{"compound": "C6H16I2N2Pt", "space_group": "C2/c", "method": "r2SCAN+rVV10", "nearest neighbours (H–C) [Å]": 1.09, "nearest neighbours (N–C) [Å]": 1.48, "nearest neighbours (N–Pt) [Å]": 2.12, "nearest neighbours (Pt–I) [Å]": 2.61}
{"compound": "hexagonal pentatitanium trisilicide (10-10) on top of hexagonal magnesium telluride (11-20)", "method": "r2SCAN+rVV10", "remark": "this method failed a lab check: work of separation", "work of separation [J/m²]": 1.43}
{"compound": "CeS", "space_group": "Fm-3m", "method": "revPBE+D3", "isotropic shear modulus [GPa]": 55.6, "isotropic Young's modulus [GPa]": 140, "isotropic Poisson's ratio": 0.258, "elastic constant C11 [GPa]": 277, "elastic constant C12 [GPa]": 5.8, "elastic constant C13 [GPa]": 5.8}
{"compound": "pyrochlore La2Sn2O7", "method": "r2SCAN", "electron Frohlich coupling": 1.63, "electron polaron binding [meV]": 103, "electron polaron mass [m_e]": 0.49, "hole Frohlich coupling": 3.46, "hole polaron binding [meV]": 225, "hole polaron mass [m_e]": 4.3}
{"compound": "Al2CO", "space_group": "I-42d", "system": "at 600 K", "method": "r2SCAN", "lattice thermal conductivity [W/(m K)]": 18, "isotopically pure lattice thermal conductivity [W/(m K)]": 18, "lattice thermal conductivity in 100 nm grains [W/(m K)]": 14, "lattice thermal diffusivity [mm²/s]": 5.5, "isochoric heat capacity [MJ/(m³ K)]": 3.28, "heat capacity weighted anharmonic linewidth percent of frequency": 1.6}
{"compound": "MnIrSn", "space_group": "F-43m", "system": "(111) surface", "method": "r2SCAN", "surface energy [J/m2]": 1.26}
{"compound": "NaAg3ZrSe4", "space_group": "P-43m", "method": "GAM", "energy of formation [eV/atom]": -0.55}
{"compound": "Sc3Cu4Ge4", "space_group": "Immm", "method": "r2SCAN", "states at the Fermi level per eV per atom of its element (Sc 3d)": 0.37, "states at the Fermi level per eV per atom of its element (Cu 3d)": 0.072, "states at the Fermi level per eV per atom of its element (Ge 4s)": 0.010, "states at the Fermi level per eV per atom of its element (Ge 4p)": 0.14}
{"compound": "Pd5Zn2As", "space_group": "Pbam", "method": "r2SCAN", "plasma frequency [eV]": 3.35, "rms Fermi velocity [×10⁵ m/s]": 4.30, "resistivity times mean free path [×10⁻¹⁶ Ω m²]": 20.4, "lowest plasma frequency [eV]": 2.70, "highest plasma frequency [eV]": 3.90, "resistivity times mean free path along best axis [×10⁻¹⁶ Ω m²]": 16.0}
{"compound": "MoNi2", "space_group": "Fd-3m", "system": "on the lattice of NbNi2", "method": "r2SCAN", "lowest optical phonon at the zone centre (negative if imaginary) [cm⁻¹]": 70.89}
{"compound": "TiFeAl2", "space_group": "I4/mmm", "method": "r2SCAN", "energy of formation [eV/atom]": -0.23}
{"compound": "AgAuIn2O4", "space_group": "P-6m2", "system": "holes", "method": "r2SCAN + spin-orbit coupling", "remark": "The undoped crystal's own electrons and holes change the coefficient by 10 μV/K or more up to 10²⁰ per cm³ at 300 K, up to 10²¹ at 600 K and up to 10²¹ at 900 K, and the second set's often at heavier doping and lower temperature too. Those values hang on the overlap, and on giving electrons and holes the same relaxation time. r2SCAN can close a real gap. HSE06 gives these bands a gap of 0.59 eV", "Seebeck coefficient at 900 K (doping 1e+18 per cm³) [μV/K]": 24, "Seebeck coefficient at 900 K (doping 1e+19 per cm³) [μV/K]": 26, "Seebeck coefficient at 900 K (doping 1e+20 per cm³) [μV/K]": 53, "Seebeck coefficient at 900 K (doping 1e+21 per cm³) [μV/K]": 125}
{"compound": "TlErTe2", "space_group": "R-3m", "method": "r2SCAN and r2SCAN+rVV10", "static permittivity": 20.3}
{"compound": "YBiSe2F2", "space_group": "Pm", "method": "r2SCAN+rVV10+SOC", "energy of mixing from BiSeF and YSeF in the P3m1 structure [meV/atom]": -23.42}
{"compound": "Lu15AgBi16O48", "space_group": "P1", "method": "r2SCANh", "calculated band gap with spin-orbit coupling [eV]": 2.61, "density [g/cm³]": 9.31, "energy above competing phases [meV/atom]": 49}
{"compound": "amorphous Hf70Si30 oxide", "method": "r2SCAN+rVV10", "remark": "a learned potential made the glass", "electronic dielectric constant": 3.64, "static dielectric constant": 14.2}